DFT results

trigonal Ta4V6SnSi [P-3m1, No. 164] was studied in DFT (LDA), where its electronic density of states near the Fermi level (within about 0.4 eV) equals 1.074 states/eV per atom.
TiFe4Zn [F-43m] was studied in DFT-PBEsol (remark: doubtful), where its electronic density of states near the Fermi level (within about 0.4 eV) equals 0.794 states/eV per atom, its electron spin polarization in an energy window around EF equals 1.78 % and its highest spin magnetic moment among all atomic sites equals 1.589 μB.
Within DFT-r2SCAN, a neutral Ca-on-Ba antisite in BaCaAu2 [Fm-3m] (32-atom cell) is found to have an electronic density of states near the Fermi level (within about 0.4 eV) of 0.637 states/eV per atom.
Within BEEF-vdW, a neutral Bi interstitial in NiIn6Bi2 [P31m] (27-atom cell) (remark: doubtful: the cell, or its vacuum, may be too small for this result) is found to have an electronic density of states near the Fermi level (within about 0.4 eV) of 0.451 states/eV per atom.
Within DFT-r2SCAN, hexagonal Zr2ZnAgIn2 [P-6m2, No. 187] is found to have an electronic density of states near the Fermi level (within about 0.4 eV) of 0.510 states/eV per atom and an ω_max(Γ) of the simulation cell of 213.9 cm^-1.
orthorhombic RhNi5In3Sn3 [Pmm2, No. 25] was studied in DFT-r2SCAN, where its electronic density of states near the Fermi level (within about 0.4 eV) equals 0.470 states/eV per atom.
Within DFT-r2SCAN, neutral Al_{Au} in tetragonal Au4Al [I4/m, No. 87] (25-atom supercell) is found to have an electronic density of states near the Fermi level (within about 0.4 eV) of 0.251 states/eV per atom.
Re_{Mn} in B2 MnPd [Pm-3m, No. 221] (on 1 of 16 sublattice sites) was studied in DFT-PBEsol, where its electronic density of states near the Fermi level (within about 0.4 eV) equals 0.686 states/eV per atom, its electron spin polarization in an energy window around EF equals 0.23 % and its highest spin magnetic moment among all atomic sites equals 3.902 μB.